Calculated properties

LiGeBr3 [R3c] was studied in r2SCAN+rVV10, where its cell volume (hexagonal axes, 30 atoms) equals 828.6 Å³.